crystal	symmetry	case	functional	result
BaPd2Al3	P6/mmm	-	DFT-PBEsol	lowest q = 0 optical phonon frequency ν$_{opt}$ (minus sign if imaginary) 90.46 cm^-1
Ti$_{3}$NbCN$_{3}$	Pmm2, #25	-	SevenNet-l3i5 (machine-learned potential)	lowest q = 0 optical phonon frequency ν$_{opt}$ (minus sign if imaginary) 148.0 cm^-1
Zn$_{2}$TiPbO$_{6}$	R3, #146	-	DFT-PBEsol	lowest q = 0 optical phonon frequency ν$_{opt}$ (minus sign if imaginary) 96.16 cm^-1; ⟨ε$_{∞}$⟩ 6.739; isotropically averaged refractive index n(λ → ∞) 2.596
InAl$_{4}$SbAs$_{4}$	R3m, #160	-	PET-OMAD-S (machine-learned potential)	lowest q = 0 optical phonon frequency ν$_{opt}$ (minus sign if imaginary) 36.05 cm^-1
LaRuIrB$_{2}$	I$\bar{4}$m2, #119	-	HSE12s	lowest q = 0 optical phonon frequency ν$_{opt}$ (minus sign if imaginary) 92.40 cm^-1
H4SnP2F2	C2/m	-1% biaxial strain in the (001) plane	rVV10	lowest q = 0 optical phonon frequency ν$_{opt}$ (minus sign if imaginary) 42.40 cm^-1
ScCu$_{3}$In$_{2}$O$_{6}$	P$\bar{3}$m1, #164	-	PET-MAD-S 1.6 (machine-learned potential)	lowest q = 0 optical phonon frequency ν$_{opt}$ (minus sign if imaginary) 31.06 cm^-1; average κ$_{L}$ at 300 K 13.70 W m-1 K-1; lattice thermal conductivity perpendicular to the c axis at 300 K 12.62 W m-1 K-1; c-axis κ$_{lat}$ at 300 K 15.86 W m-1 K-1; orientation-averaged phonon thermal conductivity at 300 K for isotopically pure material 13.95 W m-1 K-1
Rh2CdHg3	Cmmm	+1.5% uniaxial strain along [010]	PET-OMat-S (machine-learned potential)	lowest q = 0 optical phonon frequency ν$_{opt}$ (minus sign if imaginary) 51.40 cm^-1
AuCu$_{3}$Zn$_{4}$	P4/mmm, #123	+3% shear strain between [100] and [001]	DFT-r2SCAN	lowest q = 0 optical phonon frequency ν$_{opt}$ (minus sign if imaginary) 77.06 cm^-1
NbTe$_{2}$Cl$_{2}$	C2/m, #12	-	optB88-vdW	lowest q = 0 optical phonon frequency ν$_{opt}$ (minus sign if imaginary) 60.63 cm^-1
SnGe$_{2}$Si$_{2}$	R3m, #160	-	PET-OMAD-S (machine-learned potential)	lowest q = 0 optical phonon frequency ν$_{opt}$ (minus sign if imaginary) 40.12 cm^-1; average κ$_{L}$ at 300 K 26.55 W m-1 K-1; lattice thermal conductivity perpendicular to the c axis at 300 K 29.81 W m-1 K-1; c-axis κ$_{lat}$ at 300 K 20.04 W m-1 K-1; orientation-averaged phonon thermal conductivity at 300 K for isotopically pure material 30.55 W m-1 K-1
RbKAg$_{2}$Te$_{2}$	P$\bar{3}$m1, #164	-	PET-MAD-S 1.6 (machine-learned potential)	lowest q = 0 optical phonon frequency ν$_{opt}$ (minus sign if imaginary) 38.91 cm^-1
Ni$_{4}$AgIn	Cmmm, #65	-	DFT-r2SCAN	lowest q = 0 optical phonon frequency ν$_{opt}$ (minus sign if imaginary) 96.93 cm^-1
K$_{2}$BiOF$_{5}$	I4mm, #107	-	DFT-r2SCAN	lowest q = 0 optical phonon frequency ν$_{opt}$ (minus sign if imaginary) -33.88 cm^-1; ⟨ε$_{∞}$⟩ 2.170; isotropically averaged refractive index n(λ → ∞) 1.473
Al$_{4}$InP$_{3}$Se$_{3}$	Pmm2, #25	-	MACE-MPA-0 (machine-learned potential)	lowest q = 0 optical phonon frequency ν$_{opt}$ (minus sign if imaginary) 36.46 cm^-1
K$_{2}$TlPO$_{4}$	I$\bar{4}$2m, #121	-	DFT-r2SCAN	lowest q = 0 optical phonon frequency ν$_{opt}$ (minus sign if imaginary) -80.26 cm^-1
AlB2-type ScB$_{2}$	-	-	DFT-r2SCAN	lowest q = 0 optical phonon frequency ν$_{opt}$ (minus sign if imaginary) 418.8 cm^-1
AgCd$_{2}$InS$_{4}$	I$\bar{4}$2m, #121	-	SevenNet-l3i5+D3(BJ) (machine-learned potential)	lowest q = 0 optical phonon frequency ν$_{opt}$ (minus sign if imaginary) 38.75 cm^-1
NaLiAgSb	F$\bar{4}$3m, #216	-	DFT-PBEsol	lowest q = 0 optical phonon frequency ν$_{opt}$ (minus sign if imaginary) 92.26 cm^-1
HfZrPtS$_{3}$Se$_{3}$	Cm, #8	-	PET-OMAD-S+D3(BJ) (machine-learned potential)	lowest q = 0 optical phonon frequency ν$_{opt}$ (minus sign if imaginary) 48.61 cm^-1
Ba2Sb	Fm-3m	-	PET-OMat-S (machine-learned potential)	lowest q = 0 optical phonon frequency ν$_{opt}$ (minus sign if imaginary) 77.43 cm^-1
AgNaCu$_{2}$Se$_{2}$	P$\bar{3}$m1, #164	-	PET-OMat-S (machine-learned potential)	lowest q = 0 optical phonon frequency ν$_{opt}$ (minus sign if imaginary) 44.29 cm^-1
C$_{2}$N$_{2}$O	Cmce, #64	-	r2SCAN+D4	lowest q = 0 optical phonon frequency ν$_{opt}$ (minus sign if imaginary) -54.00 cm^-1; ⟨ε$_{∞}$⟩ 2.058; isotropically averaged refractive index n(λ → ∞) 1.435
Ge$_{3}$Si$_{7}$	Imm2, #44	+1% uniaxial strain along [010]	SevenNet-l3i5 (machine-learned potential)	lowest q = 0 optical phonon frequency ν$_{opt}$ (minus sign if imaginary) 74.28 cm^-1